DFT results

Formula  Space group  System  Theory  m*/m_band (DMFT)  DMFT electronic specific heat coefficient per formula unit [mJ/(mol K²)]  Largest PM-state long-lived site magnetic moment along one axis calculated with DMFT [Bohr magnetons]  Maximum DMFT instantaneous local moment √⟨m_z²⟩ [Bohr magnetons]
Ni2Co  Pnma  double counting: fixed, kelvin: 600  PBEsol+DMFT at 600 K with a fixed double counting, paramagnetic  2.20  55.9  1.00  1.68